DFT results

| Compound | Space group | Theory | Result |
|---|---|---|---|
| Rh6ZrSc5 | No. 65 | r²SCAN | reflectance (450 nm) 31 %; reflectance (550 nm) 39 %; reflectance (633 nm) 54 %; reflectance (650 nm) 55 % |
| WGe2 | I4/mmm | r²SCAN | phonon energy below which half of the resistivity at 77 K lies 16 meV |